Computed values

With DFT (r2SCAN), we obtain for Pb4Hf3TiO12 (R3) a volume of the unit cell (hexagonal axes) of 828.0 Å³ and a number of formula units Z of 3.

Calculations on Ni3MnSe6 (R3) with DFT (r2SCAN) yield a volume of the unit cell (hexagonal axes, Z = 3) of 545.7 Å³.

With DFT (r2SCAN), we obtain for La3CuSnS7 (P63) a volume of the unit cell (Z = 2) of 569.0 Å³.

Calculations on WAlCu (I4mm) with DFT (r2SCAN) yield a volume of the unit cell of 83.72 Å³, a number of atoms in the cell of 6 and a volume per atom of 13.95 Å³.

Calculations on RuZn6 (Fm-3m) with DFT (r2SCAN) yield a volume of the unit cell of 416.6 Å³ and a number of atoms in the cell of 28.

Calculations on Y2AsO (R-3m) with DFT (r2SCAN) yield a volume of the unit cell (hexagonal axes) of 226.7 Å³, a number of atoms in the cell of 12 and a volume per atom of 18.89 Å³.

Calculations on r-BN (R3m) with rev-vdW-DF2 yield a volume of the unit cell (hexagonal axes) of 53.19 Å³, a number of atoms in the cell of 6 and a volume per atom of 8.865 Å³.

With DFT-PBE, we obtain for GaSc2AlB2N6 (Cm) a volume of the unit cell of 252.4 Å³ and a number of atoms in the cell of 24.